{"compound": "Ca2CoNiN2", "space_group": "Pmmm", "system": "neutral He interstitial, 24-atom cell", "method": "HSE06 hybrid DFT", "remark": "doubtful", "total spin moment per cell [Bohr magnetons]": 4, "maximum atom-resolved spin moment [Bohr magnetons]": 1.947}
{"compound": "LuCu2O4", "space_group": "C2/c", "method": "r2SCAN meta-GGA", "vibrational Helmholtz free energy at 50 K [meV atom⁻¹]": 65, "vibrational Helmholtz free energy at 100 K [meV atom⁻¹]": 63, "vibrational Helmholtz free energy at 200 K [meV atom⁻¹]": 55, "vibrational Helmholtz free energy at 298 K [meV atom⁻¹]": 38, "vibrational Helmholtz free energy at 600 K [meV atom⁻¹]": -48, "vibrational Helmholtz free energy at 1000 K [meV atom⁻¹]": -218}
{"compound": "monoclinic Ba₂ZnO₃", "space_group": "C2/c", "system": "gold dopant on a zinc site (Au(Zn)), 1 in 4", "method": "r2SCAN meta-GGA", "lattice constant a [Å]": 5.849, "length of lattice vector b [Å]": 11.51, "cell length c [Å]": 12.70, "average nearest-neighbor distance at the 4-coordinate dopant site [Å]": 2.230, "relative change in volume per atom [%]": 1.835}
{"compound": "orthorhombic YAsTe", "space_group": "Pnma", "system": "free holes", "method": "HSE06 + SOC", "thermopower at 600 K for a doping level of 1e+18 cm⁻³ [μV K⁻¹]": -24, "thermopower at 600 K for a doping level of 1e+19 cm⁻³ [μV K⁻¹]": -24, "thermopower at 600 K for a doping level of 1e+20 cm⁻³ [μV K⁻¹]": -19, "thermopower at 600 K for a doping level of 1e+21 cm⁻³ [μV K⁻¹]": 14}
{"compound": "Mg2MnN2", "space_group": "C2/m", "system": "at 600 K", "method": "r2SCAN meta-GGA", "lattice thermal conductivity κL in the a direction [W m-1 K-1]": 6.2, "b-axis lattice thermal conductivity [W m-1 K-1]": 6.7, "LTC along the c-axis [W m-1 K-1]": 4.9}
{"compound": "Tl2Ag2SeTe", "space_group": "P-6m2", "method": "DFT (PBEsol)", "elastic constant C44 [GPa]": 16.02, "VRH Poisson's ratio": 0.331, "aggregate compressional wave velocity VP [km s⁻¹]": 2.627, "transverse wave speed cT in a polycrystalline solid [km s⁻¹]": 1.321, "Debye temperature from elastic constants [K]": 147.7}
{"compound": "orthorhombic BaAuSF", "space_group": "Cmme", "system": "interstitial hydrogen (Hᵢ), in the growth that favours it most", "method": "r²SCAN with HSE06 band edges", "formation energy with the Fermi level at midgap [eV]": 2.05}
{"compound": "trigonal IrVI₆", "space_group": "P3̄1m", "method": "HSE06 hybrid DFT", "largest sphere-integrated V moment magnitude [Bohr magnetons]": 1.96}